Computed values

When CuGaTe4Zn2 (I-4) is calculated with HSE06+D3, the B (HSE06) is 58 GPa, the HSE06 shear modulus G is 26 GPa, the HSE06 Young's modulus is 69 GPa, the average sound velocity is 2.343 km s⁻¹ and the G_min is 16.6 GPa.